Simulation summary

crystal  space group  system  method  result
InBiS3  P2_1/m, no. 11  Ge at the In position (Ge_In)  the study of a defect in HSE06 (with r²SCAN+rVV10's lattice and size correction)  depth of the defect donor level from the conduction band edge (HSE06 hybrid functional) 0.85 eV; HSE06 acceptor ionisation energy of the defect, measured from the top of the valence band 1.15 eV; HSE06 trap depth of the deepest defect level, relative to the nearest band edge 0.85 eV
thorium titanate  C2/m, no. 12  O vacancy defect (Vac_O)  the study of a defect in HSE06 (with r²SCAN's lattice and size correction)  depth of the defect donor level from the conduction band edge (HSE06 hybrid functional) 0.85 eV; HSE06 trap depth of the deepest defect level, relative to the nearest band edge 0.92 eV
barium digermanate  Cmce, no. 64  F at the O position (F_O)  the study of a defect in HSE06 (with r²SCAN's lattice and size correction)  depth of the defect donor level from the conduction band edge (HSE06 hybrid functional) 0.43 eV; HSE06 acceptor ionisation energy of the defect, measured from the top of the valence band 3.53 eV; HSE06 trap depth of the deepest defect level, relative to the nearest band edge 0.43 eV